Simulation summary

DFT (r2SCAN) predicts that Pt26La9B10 (space group I4mm, #107) has a unit-cell volume of 1506 Å³ and a number of formula units Z of 2.